Calculated properties

Calculations on In on Zn's site in ZnInAsTe (R3m) (in the growth that favours it most) with r²SCAN+rVV10 with HSE06 band edges yield a defect formation enthalpy with the Fermi energy at midgap of -0.07 eV.
With r²SCAN with HSE06 band edges, we obtain for F-site O (OF) in orthorhombic ZnAgNaF4 (No. 74) (8h site at (0, 0.05, 0.24), under the most favorable growth conditions for the defect) (remark: further charges may be stable) a defect formation enthalpy with the Fermi energy at midgap of 2.23 eV.